{"formula": "CdHgZn2S4", "sg": "Cm, no. 8", "xc": "DFT-PBEsol", "conventional cell volume (16 atoms) [Å³]": 351.3}
{"formula": "Ag2HgGeTeSe3", "sg": "Cm, no. 8", "xc": "r2SCAN+rVV10", "unit-cell volume (16 atoms) [Å³]": 433.9}